* GaBAsSb in #156: AM05 volume of the conventional unit cell 79.69 Å³, number of formula units Z 1
* Ta4Pt in #2: SOGGA volume of the conventional unit cell (5 atoms) 84.81 Å³
* VCu5Al2 in #123: r²SCAN volume of the conventional unit cell 100.9 Å³, number of atoms in the cell 8
* C9H7Sb3 in #2: rVV10 volume of the conventional unit cell (Z = 2) 484.2 Å³, volume per atom 12.74 Å³
* Ta2ReMoSe8 in P3m1: PBE+D3(BJ) volume of the conventional unit cell (Z = 1) 245.2 Å³
* alpha-MgH2 in #136: r²SCAN volume of the conventional unit cell (6 atoms) 60.24 Å³
* Ti6IrPd in #139: GGA-PBEsol volume of the conventional unit cell (16 atoms) 249.1 Å³
* YGaN2 in P-3m1: GGA-PBEsol volume of the conventional unit cell 142.6 Å³, number of formula units Z 3, volume per atom 11.88 Å³
* Bi2Se2Te in R3m: rev-vdW-DF2 volume of the conventional unit cell (hexagonal axes) 460.7 Å³, number of atoms in the cell 15
* Zr4CP4 in #139: PET-OMAD-S (machine-learned potential) volume of the conventional unit cell (18 atoms) 424.5 Å³
* Mg3Ni4Ga in I4/mmm: r²SCAN volume of the conventional unit cell (Z = 2) 210.4 Å³, volume per atom 13.15 Å³
* TiRuIrSn in #44: HSE06 volume of the conventional unit cell 123.1 Å³, number of formula units Z 2, volume per atom 15.38 Å³
* Sn3ZrO in #221: vdW-DF2 volume of the conventional unit cell (5 atoms) 119.5 Å³, volume per atom 23.90 Å³
* rocksalt ScAs in #225: r²SCAN volume of the conventional unit cell (Z = 4) 164.1 Å³, volume per atom 20.51 Å³
* PdAuIn2 in Immm: PET-OMat-S (machine-learned potential) volume of the conventional unit cell 155.1 Å³, number of atoms in the cell 8
* NiCoAl2 in P4/mmm: SevenNet-0 (machine-learned potential) volume of the conventional unit cell 47.41 Å³, number of atoms in the cell 4